First-principles data

[HSEsol] antiperovskite AlGd3C, (001)-plane biaxial strain: -1.2% (remark: without LO-TO splitting): top zone-centre optical mode = 275 cm-1
[r²SCAN] Zn2CaPBr3 (Pm) (remark: without LO-TO splitting): top zone-centre optical mode = 376 cm-1
[HSE06] Ti3C2N (I4/mmm) (remark: without LO-TO splitting): top zone-centre optical mode = 693 cm-1
[PBEsol] Ca4NSbTe (Cmcm) (remark: without LO-TO splitting): top zone-centre optical mode = 456 cm-1